Computed values

With PET-MAD, we obtain for the (001) face of As4CaLiRu4 (P4mm, tetragonal) an ETS for N2 dissociation (relaxed and evaluated with an ML potential) of 2.24 eV, a ΔE_ads of undissociated N2 (relaxed and computed with an ML potential) of -0.64 eV and a MLIP energy of adjacent coadsorbed N2 fragments (MLIP-relaxed structures) of 1.48 eV.